Task: estimate the r²SCAN+rVV10 result for C6H8BaO10S2 in P-1.
Answer: nearest-neighbour bond length d(H–O) 0.97 Å, nearest-neighbour bond length d(H–C) 1.08 Å, nearest-neighbour bond length d(C–O) 1.34 Å, closest C–C contact distance 1.39 Å, nearest-neighbour bond length d(O–S) 1.45 Å and nearest-neighbour bond length d(Ba–O) 2.70 Å

Q: What does r²SCAN give for AcScO₃ in Imma?
A: The nearest-neighbour bond length d(Sc–O) is 2.09 Å and the nearest-neighbour bond length d(Ac–O) is 2.48 Å.

Task: estimate the r²SCAN result for MnAu₆ in P4/mmm.
Answer: closest Au–Au contact distance 2.82 Å and nearest-neighbour bond length d(Mn–Au) 2.82 Å

Task: estimate the r²SCAN result for Ca₅PuN₄ in C2/m.
Answer: nearest-neighbour bond length d(Pu–N) 2.37 Å and nearest-neighbour bond length d(Ca–N) 2.38 Å

Q: What does r²SCAN give for Hf2Pd3Au3 in R32?
A: The nearest-neighbour bond length d(Pd–Au) is 2.58 Å and the nearest-neighbour bond length d(Hf–Pd) is 2.86 Å.

Q: What does r²SCAN give for La₇Rh₅In₆Ge₃ in P6̄?
A: The nearest-neighbour bond length d(Rh–Ge) is 2.53 Å, the nearest-neighbour bond length d(Rh–In) is 2.79 Å, the nearest-neighbour bond length d(La–Rh) is 3.00 Å and the nearest-neighbour bond length d(La–Ge) is 3.13 Å.

Q: What does r²SCAN+rVV10 give for Ag₂Pb₃Se₄ in C2/m?
A: The nearest-neighbour bond length d(Ag–Se) is 2.70 Å and the nearest-neighbour bond length d(Pb–Se) is 2.92 Å.

Task: estimate the r²SCAN result for Ca₃RuN₃ in Cmcm.
Answer: nearest-neighbour bond length d(Ru–N) 1.86 Å and nearest-neighbour bond length d(Ca–N) 2.35 Å

Task: estimate the r²SCAN+rVV10 result for CsMg₄SbAs₂ in P4/mmm.
Answer: nearest-neighbour bond length d(Mg–As) 2.63 Å, nearest-neighbour bond length d(Mg–Sb) 2.93 Å and nearest-neighbour bond length d(Cs–As) 3.97 Å

Task: estimate the r²SCAN+U result for Rb₃K₃PuBr₈ in R3̄m.
Answer: nearest-neighbour bond length d(Pu–Br) 3.05 Å, nearest-neighbour bond length d(K–Br) 3.32 Å and nearest-neighbour bond length d(Rb–Br) 3.43 Å

Q: What does r²SCAN+U+rVV10 give for KLiFeBr₅ in C2/c?
A: The nearest-neighbour bond length d(Fe–Br) is 2.35 Å, the nearest-neighbour bond length d(Li–Br) is 2.43 Å and the nearest-neighbour bond length d(K–Br) is 3.18 Å.

Q: What does r²SCAN give for ZrAuIn2 in P4/mmm?
A: The nearest-neighbour bond length d(Au–In) is 3.06 Å and the nearest-neighbour bond length d(Zr–In) is 3.06 Å.

Task: estimate the r²SCAN+U result for Li₃Cu₄CrO₈ in C2/m.
Answer: nearest-neighbour bond length d(Cu–O) 1.91 Å, nearest-neighbour bond length d(Cr–O) 1.94 Å and nearest-neighbour bond length d(Li–O) 2.06 Å

Q: What does r²SCAN+U give for Rb₄CuPu₃O₁₂ in P1?
A: The nearest-neighbour bond length d(Cu–O) is 1.80 Å, the nearest-neighbour bond length d(Pu–O) is 1.81 Å and the nearest-neighbour bond length d(Rb–O) is 2.90 Å.

Task: estimate the r²SCAN result for MgRh2Pt in Imma.
Answer: nearest-neighbour bond length d(Mg–Pt) 2.72 Å, nearest-neighbour bond length d(Mg–Rh) 2.72 Å and closest Rh–Rh contact distance 2.72 Å

Q: What does r²SCAN+rVV10 give for Ba₂La₂Se₅ in Cmce?
A: The nearest-neighbour bond length d(La–Se) is 2.98 Å and the nearest-neighbour bond length d(Ba–Se) is 3.15 Å.

Task: estimate the r²SCAN result for Mg₂Pt₃Al₂ in R3̄m.
Answer: nearest-neighbour bond length d(Pt–Al) 2.54 Å and nearest-neighbour bond length d(Mg–Pt) 2.75 Å

Task: estimate the r²SCAN+rVV10 result for Ba3CaU2S9 in P-3m1.
Answer: nearest-neighbour bond length d(U–S) 2.52 Å, nearest-neighbour bond length d(Ca–S) 2.66 Å and nearest-neighbour bond length d(Ba–S) 3.56 Å

Task: estimate the r²SCAN+U result for FrEuW2O8 in C2/c.
Answer: nearest-neighbour bond length d(W–O) 1.78 Å, nearest-neighbour bond length d(Eu–O) 2.37 Å and nearest-neighbour bond length d(Fr–O) 3.00 Å

Task: estimate the r²SCAN result for Ni₇Sn₈ in P2/m.
Answer: nearest-neighbour bond length d(Ni–Sn) 2.52 Å and closest Ni–Ni contact distance 2.59 Å

Q: What does r²SCAN give for Ba₄Pd₃NbO₁₂ in R3̄m?
A: The nearest-neighbour bond length d(Nb–O) is 1.97 Å, the nearest-neighbour bond length d(Pd–O) is 2.01 Å and the nearest-neighbour bond length d(Ba–O) is 2.86 Å.

Q: What does r²SCAN give for Ag₂PSe₄ in Cmcm?
A: The nearest-neighbour bond length d(P–Se) is 2.16 Å and the nearest-neighbour bond length d(Ag–Se) is 2.64 Å.

Task: estimate the r²SCAN+rVV10 result for LiCeBrCl4 in C2/m.
Answer: nearest-neighbour bond length d(Li–Cl) 2.34 Å, nearest-neighbour bond length d(Ce–Cl) 2.63 Å and nearest-neighbour bond length d(Ce–Br) 2.76 Å

Task: estimate the r²SCAN+rVV10 result for K₂PaBr₂Cl₄ in I4/mmm.
Answer: nearest-neighbour bond length d(Pa–Cl) 2.62 Å, nearest-neighbour bond length d(Pa–Br) 2.81 Å and nearest-neighbour bond length d(K–Br) 3.63 Å